Compound	Symmetry	Method	Remark	Excess enthalpy over a mechanical mixture of I41md In₂S₂Se and I41md Al₂S₂Se [meV per atom]
Al1 In1 S2 Se1	No. 9	hybrid DFT (HSE06)	doubtful: it includes the strain energy of another functional's geometry	-4.331